Computed values

non-crystalline (Al2O3)0.527(SiO2)0.473 was studied in r²SCAN+rVV10 (remark: a learned potential made the glass), where its mean Born charge of Al equals 2.78 e, its mean Born charge of O equals -1.75 e and its mean Born charge of Si equals 3.15 e.

Within r²SCAN+rVV10, amorphous Ti67Zr20Ta13 oxide (remark: a learned potential made the glass) is found to have a mean Born charge of O of -2.61 e, a mean Born charge of Ta of 6.48 e, a mean Born charge of Ti of 5.13 e and a mean Born charge of Zr of 5.54 e.